First-principles data

Q: What does r2SCAN give for trigonal ThZr$_2$O$_6$ (P$\bar{3}$1m)?
A: The magnetic moment per formula unit is 0.00 μB.

Task: estimate the r2SCAN result for cubic ZrTiCo$_2$ (Fm$\bar{3}$m).
Answer: magnetic moment per formula unit 1.85 μB

Q: What does N12 give for cubic Rb$_3$CrS$_4$ (I$\bar{4}$3m) (remark: another spin order may be lower)?
A: The magnetic moment per formula unit is 1.00 μB.

Task: estimate the r2SCAN result for cubic Ho$_6$Lu$_2$N$_7$ (Fm$\bar{3}$m) (remark: 4f moments left out).
Answer: magnetic moment per formula unit 0.00 μB

Q: What does r2SCAN+rVV10 give for rhombohedral WNi$_3$P$_5$ (R3m)?
A: The magnetic moment per formula unit is 0.00 μB.

Task: estimate the r2SCAN result for NaLi7Zn4Se4S4 (P3m1).
Answer: magnetic moment per formula unit 0.00 μB

Q: What does r2SCAN give for hexagonal Zr$_6$FeTe$_2$ (P$\bar{6}$2m) (remark: the magnetic order is undecided)?
A: The magnetic moment per formula unit is 1.34 μB.

Q: What does r2SCAN+rVV10 give for monoclinic GeTaWS$_7$ (Pm)?
A: The magnetic moment per formula unit is 0.00 μB.

Q: What does r2SCAN give for NbMnFeAl (F-43m)?
A: The magnetic moment per formula unit is 4.41 μB.

Q: What does r2SCAN give for L12 Fe$_3$Al?
A: The magnetic moment per formula unit is 7.2 μB.

Q: What does r2SCAN+rVV10 give for rhombohedral NaAuSc$_6$I$_{12}$ (R$\bar{3}$)?
A: The magnetic moment per formula unit is 0.00 μB.

Q: What does r2SCAN give for tetragonal SrRhPb$_3$ (I4mm)?
A: The magnetic moment per formula unit is 0.00 μB.